Calculated properties

1. rhombohedral cesium germanium trichloride in R3m, No. 160: r²SCAN+rVV10 and r²SCAN (remark: signs depend on the cell's orientation) piezoelectric stress coefficient (e15) -0.23 C/m², piezoelectric stress coefficient (e22) 0.14 C/m², piezoelectric stress coefficient (e31) -0.39 C/m², piezoelectric stress coefficient (e33) -0.44 C/m²
2. YAlSe3 in Pm, No. 6: r²SCAN+rVV10 and r²SCAN (remark: signs depend on the cell's orientation) piezoelectric stress coefficient (e31) -0.07 C/m², piezoelectric stress coefficient (e32) 0.22 C/m², piezoelectric stress coefficient (e33) 0.16 C/m², piezoelectric stress coefficient (e35) 0.05 C/m²